Task: estimate the r²SCAN+rVV10 result for tetragonal Mn$_2$IrPtSn$_2$ [P-4m2, tetragonal].
Answer: unit-cell volume 116.8 Å³ and number of atoms in the cell 6